Calculated properties

According to r²SCAN, tetragonal Mg3Ir4Si (I4/mmm) has a shear modulus of 106 GPa, an elastic modulus of 268 GPa, a Poisson's ratio ν of 0.27, a calculated density of 12.9 g/cm3, a bulk modulus under hydrostatic loading of 190 GPa and a universal anisotropy index A^U of 0.04. According to r²SCAN, monoclinic HfAg5 (C2/m) has an enthalpy of formation of 0.07 eV per atom. At the r²SCAN level, tetragonal VNi7Sb2As2 (I4/mmm) shows a vanadium 3d density of states at the Fermi energy per eV per vanadium atom of 1.10, a nickel 3d density of states at the Fermi energy per eV per nickel atom of 0.48, an antimony 5s density of states at the Fermi energy per eV per antimony atom of 0.080, an antimony 5p density of states at the Fermi energy per eV per antimony atom of 0.34, an arsenic 4s density of states at the Fermi energy per eV per arsenic atom of 0.021 and an arsenic 4p density of states at the Fermi energy per eV per arsenic atom of 0.51. According to HSE, tetragonal Ba3Ta5O15 (P4/mbm) has a calculated density of 8.17 g/cm3 and a decomposition energy (negative if stable) of 12 meV atom⁻¹. According to HSE, a monoclinic MnCr2Se4(20-1) slab (C2/m) (Se termination above Cr, from the bulk band edges) has a surface EA of 4.46 eV. According to r²SCAN+rVV10, monoclinic Zn(HSeO3)2·2H2O (P2_1/c) has an average atomic basin volume of zinc from Bader analysis of 8.8 Å^3, an average atomic basin volume of hydrogen from Bader analysis of 1.7 Å^3, an average atomic basin volume of selenium from Bader analysis of 15.2 Å^3 and an average atomic basin volume of oxygen from Bader analysis of 15.4 Å^3. At the HSE level, Ge on a lattice site neighboring C on a lattice site in silicon shows an E_bind (C_Si[0] + Ge_Si[0] → (C_Si–Ge_Si)[0], positive = bound) of -0.09 eV. According to r²SCAN, HIO3 (P212121) has a calculated density of 4.63 g/cm3, a decomposition energy (negative if stable) of 0 meV atom⁻¹ and an E_coh of 2.89 eV per atom. When it is measured, the density is 4.63 g/cm³ (α). According to r²SCAN with spin–orbit coupling, orthorhombic NbFeB2 (Pnma) has an orbital moment μL of Nb for b-axis magnetisation of -0.002 μB, an orbital moment μL of Fe for b-axis magnetisation of 0.046 μB and an orbital magnetic moment of niobium with spins along the a axis of 0.001 μB. At the r²SCAN level, tetragonal Dy2BiO2 (I4/mmm) shows a 450 nm reflectance of 16 %, a 550 nm reflectance of 45 %, a 633 nm reflectance of 65 % and a 650 nm reflectance of 66 %. At the r²SCAN level, rhombohedral SrNi12B6 (R-3m) shows a root-mean-square displacement of Sr along one axis at 0 K of 0.040 angstrom, a root-mean-square displacement of Ni along one axis at 0 K of 0.038 angstrom and a root-mean-square displacement of B along one axis at 0 K of 0.060 angstrom. According to HSE, monoclinic Cs2CuCl3 (C2/c) has a calculated minimum direct band gap of 4.35 eV and a calculated Eg (with SOC) of 4.29 eV. At the r²SCAN level, InBi on ZnO(0001) shows an interfacial energy of 0.89 J/m^2. At the r²SCAN level, Sr2ZnGeN (P21/m) shows a mean atomic volume of 23.3 Å³/atom. At the r²SCAN level, monoclinic K2Pu2O7 (C2/c) shows a CBM effective mass of 4.20 m₀. According to r²SCAN, RhSi3P2 (P1) (remark: signs depend on the cell's orientation) has an electro-optic tensor element r33 of 2.20 pm/V, an electro-optic tensor element r53 of 1.02 pm/V, an electro-optic tensor element r31 of 0.85 pm/V, an electro-optic tensor element r12 of 0.68 pm/V, an electro-optic tensor element r32 of -0.66 pm/V and an electro-optic tensor element r43 of -0.61 pm/V.